Computed values

- Ga1 Si3 Sr2 (Fmmm): r2SCAN Ga 4s electron count per atom (filled states) 1.1, occupied Ga 4s band center relative to the Fermi level -7.89 eV, Ga 4p electron count per atom (filled states) 2.7, occupied Ga 4p band center relative to the Fermi level -3.43 eV, Si 3p electron count per atom (filled states) 3.3, occupied Si 3p band center relative to the Fermi level -3.76 eV
- PrCo(CN)6 (P63/mmc): r2SCAN N 2p electron count per atom (filled states) 3.6, centre of gravity of the occupied N 2p states with respect to the top of the valence band -2.15 eV
- Ag1 Ga4 Ir1 (Cmmm): r2SCAN Ir 5d electron count per atom (filled states) 8.1, occupied Ir 5d band center relative to the Fermi level -3.35 eV, Ag 4d electron count per atom (filled states) 9.7, occupied Ag 4d band center relative to the Fermi level -5.49 eV, Ga 4s electron count per atom (filled states) 1.1, occupied Ga 4s band center relative to the Fermi level -6.72 eV
- Ba3 Ca1 Pd1 (Pm$\bar{3}$m): r2SCAN Ba 5p electron count per atom (filled states) 6.0, occupied Ba 5p band center relative to the Fermi level -14.36 eV, Pd 4d electron count per atom (filled states) 9.7, occupied Pd 4d band center relative to the Fermi level -2.99 eV
- LaYCo6 (R3m): r2SCAN Co 3d electron count per atom (filled states) 7.8, occupied Co 3d band center relative to the Fermi level -2.47 eV
- Cs3 F5 Pd1 (P4/mbm): r2SCAN Cs 5p electron count per atom (filled states) 5.9, centre of gravity of the occupied Cs 5p states with respect to the top of the valence band -6.35 eV, Pd 4d electron count per atom (filled states) 8.4, centre of gravity of the occupied Pd 4d states with respect to the top of the valence band -1.08 eV, F 2p electron count per atom (filled states) 5.7, centre of gravity of the occupied F 2p states with respect to the top of the valence band -2.76 eV
- gallium(III) molybdate (Pbcn): r2SCAN Ga 4s electron count per atom (filled states) 0.4, centre of gravity of the occupied Ga 4s states with respect to the top of the valence band -6.21 eV, Ga 4p electron count per atom (filled states) 0.7, centre of gravity of the occupied Ga 4p states with respect to the top of the valence band -4.20 eV, Mo 4d electron count per atom (filled states) 3.4, centre of gravity of the occupied Mo 4d states with respect to the top of the valence band -3.58 eV
- ordered In$_{0.2}$Ga$_{0.4}$Al$_{0.4}$ (C2/m): r2SCAN In 5s electron count per atom (filled states) 1.3, occupied In 5s band center relative to the Fermi level -3.99 eV, In 5p electron count per atom (filled states) 1.3, occupied In 5p band center relative to the Fermi level -4.00 eV, Ga 4s electron count per atom (filled states) 1.1, occupied Ga 4s band center relative to the Fermi level -6.56 eV
- In4 Pd5 Sc1 (P4/mmm): r2SCAN In 5p electron count per atom (filled states) 2.1, occupied In 5p band center relative to the Fermi level -3.78 eV
- In6 Y1 Zn1 (P4/mmm): r2SCAN In 5p electron count per atom (filled states) 2.0, occupied In 5p band center relative to the Fermi level -3.29 eV
- As4 Hf2 Ni3 Pd1 Ti1 (Pm): r2SCAN Hf 5d electron count per atom (filled states) 3.1, occupied Hf 5d band center relative to the Fermi level -3.35 eV, Ti 3d electron count per atom (filled states) 3.0, occupied Ti 3d band center relative to the Fermi level -2.30 eV, Ni 3d electron count per atom (filled states) 8.9, occupied Ni 3d band center relative to the Fermi level -2.32 eV
- Bi2 La5 Si1 (Pnma): r2SCAN+rVV10 La 5d electron count per atom (filled states) 2.2, occupied La 5d band center relative to the Fermi level -1.70 eV, La 4f electron count per atom (filled states) 0.1, occupied La 4f band center relative to the Fermi level -1.43 eV, Si 3p electron count per atom (filled states) 2.9, occupied Si 3p band center relative to the Fermi level -1.77 eV